{"formula": "Pr2CeRb3Se6", "sg": "C2/m", "xc": "r2SCAN+rVV10", "M_tot (excl. Pr 4f) [μB per formula unit]": 1, "μ0M excluding Pr 4f moments [T]": 0.030}